r2SCAN meta-GGA gives monoclinic PaRuZn₂ [P2₁/m] a permittivity at 633 nm (ε1) of 4.1 and a permittivity at 633 nm (ε2) of 28.
HSE06 hybrid DFT predicts that bromine incorporated on the oxygen site (Br_O) in a-Sc₂O₃ (mean of the individual site values) (remark: this method missed its lab check; a learned potential made the glass) has a vertical level above valence band (charge 0 to +1) of 3.67 eV and a vertical level below conduction band (charge 0 to +1) of 1.85 eV.
HSE06 hybrid DFT gives orthorhombic SnIrO₄ [Cmmm] a calculated least direct gap of 1.08 eV.
r2SCAN meta-GGA gives rhombohedral Fe₅Co₂ [R3̄m] a colour CIELAB (L*) of 77, a colour CIELAB (a*) of 1, a colour CIELAB (b*) of 1 and a colour CIELAB (C*) of 1.
MACE-MPA-0 (machine-learned potential) predicts that trigonal Ni₄Cu₅Sn₃ [P3m1] has a volume of 13.7 Å³ per atom.
r2SCAN meta-GGA predicts that the (011̄5) surface of rhombohedral Fe₃Co₄Si [R3̄m] has a surface energy of 2.64 J/m².
r2SCAN meta-GGA gives Ti2Nb2Ir [I4/mmm] a formation energy of -0.43 eV per atom.
r2SCAN meta-GGA predicts that the (110) surface of tetragonal ordered Ta₀.₁Nb₀.₉ [P4/mmm] (film 9.2 angstroms in thickness) has a mean distance to the nearest neighbour of 2.757 Å, a distance between the film's outermost nuclei of 6.854 Å and a shortest distance between two atoms of 2.727 Å.
r2SCAN meta-GGA gives the (011̄8) surface of rhombohedral ScPo [R3̄m] (remark: perhaps lowered by a distortion) a surface energy of 0.48 J/m².
r²SCAN+rVV10 shifted to the HSE06 gap predicts that monoclinic Ba₂UPuS₆ [P2₁/c] has a calculated onset above band gap of 0.06 eV, an onset of direct absorption at 10 per μm of 2.19 eV, a direct absorption at 589 nm of 7.5 per μm and an efficiency of an ideal solar cell 0.5 μm thick by direct absorption of 25.5 %.
DFT (PBEsol) gives monoclinic In₃PAsSb [Cm] a formation energy of -0.14 eV per atom.
r2SCAN meta-GGA gives marcasite-type RuP2 [Pnnm] (at 300 K) a frequency below which heat is carried in 100 nm grains (50%) of 161 cm-1 and a frequency below which heat is carried in 100 nm grains (90%) of 314 cm-1.
r²SCAN+rVV10 with HSE06 band edges predicts that fluorine incorporated on the sulfur sublattice (F_S) in triclinic RbSbS₂ [P1̄] (2i site, fractional coordinates 0.33, 0.98, 0.37, growth regime where this defect forms most readily) has a formation energy with Fermi level at valence band top (charge +1) of -0.67 eV, a formation energy with Fermi level at valence band top (charge 0) of 1.16 eV and a formation energy with Fermi level at valence band top (charge -1) of 2.61 eV.
r2SCAN meta-GGA gives η-Mn₃N₂ [I4/mmm] a vibrational free energy (50 K) of 58 meV/atom, a vibrational free energy (100 K) of 57 meV/atom, a vibrational free energy (200 K) of 47 meV/atom, a vibrational free energy (298 K) of 30 meV/atom, a vibrational free energy (600 K) of -62 meV/atom and a vibrational free energy (1000 K) of -240 meV/atom.
r²SCAN+rVV10 predicts that tetragonal As₃O₂S₃ [I4/mmm] has a formation energy of -0.33 eV per atom.
HSE06 hybrid DFT predicts that the (112̄) surface of alpha-CaAlF₅ (outermost layer F, subsurface F and F, from the bulk band edges) has a surface ionization energy of 10.51 eV.
vdW-DF-cx gives CaB6 [Pm-3m] an elastic constant C33 of 435 GPa, an elastic constant C44 of 37.9 GPa and an elastic constant C66 of 37.9 GPa.
r²SCAN+rVV10 shifted to the HSE06 gap predicts that triclinic C₁₀H₁₈N₈NiO₂ [P1̄] has a refractive index at 589 nm (at 28° from c) of 1.58, a refractive index at 589 nm (at 19° from b) of 1.92 and a refractive index at 589 nm (at 40° from a) of 2.11.
r²SCAN with hybrid band edges predicts that an Al₀.₇Sc₀.₃O₁.₂₉N₀.₁₄/Ga₂AsP gate stack (remark: a learned potential made the glass; this method failed its lab check) has an electron barrier of 1.739 eV and a hole barrier of 2.416 eV.
PET-OMat-S (machine-learned potential) predicts that orthorhombic AlB₄N₅ [Imm2] (remark: without LO-TO splitting) has a highest zone-center phonon of 1117 cm⁻¹.
MACE-MPA-0 (machine-learned potential) predicts that ZnMg [R-3m] has a lowest optical phonon at the zone centre (negative if imaginary) of 70.05 cm⁻¹.
r2SCAN meta-GGA predicts that rhombohedral YBi₃Ru₄O₁₄ [R3̄m] has a magnetisation of 0.013 T and a spin polarisation at Fermi level of -19 %.
r²SCAN+rVV10 predicts that monolayer phosphorene on Pd(100) (remark: the sheet didn't stay whole) has a unrelaxed work of separation of 2.90 J/m², a spacing of 1.98 Å, a work function of the contact of 5.16 eV and a change of vacuum level on adding the sheet of -0.612 eV.
r2SCAN meta-GGA gives the ScGe/4H-SiC(0001) interface an interface energy of 1.74 J/m².